{"formula": "Al4EuS7", "sg": "Pmn2_1, #31", "xc": "DFT-r2SCAN", "energy above the convex hull [meV per atom]": 43, "cohesive energy [eV/atom]": 4.55, "volumetric mass density [g/cm³]": 2.88}
{"formula": "Ca6N3HI2", "sg": "P-3m1, #164", "xc": "DFT-r2SCAN", "energy above the convex hull [meV per atom]": 18, "cohesive energy [eV/atom]": 3.86, "volumetric mass density [g/cm³]": 3.63, "ΔHf (incl. SOC) [eV/atom]": -1.213}